Ni2Ga2Si (P-3m1, no. 164); r2SCAN meta-GGA; heat of formation -0.40 eV per atom
C6H16Cl2N2 (P21/c); r2SCAN+rVV10; heat of formation -0.36 eV per atom
C16H26FeSe2Si2 (P-1); r2SCAN+rVV10; heat of formation -0.10 eV per atom
BaEuCu2Se2F2 (P4mm), 1 + 1 superlattice; r2SCAN meta-GGA (remark: doubtful: it includes the strain energy of another functional's geometry); heat of formation -2.23 eV per atom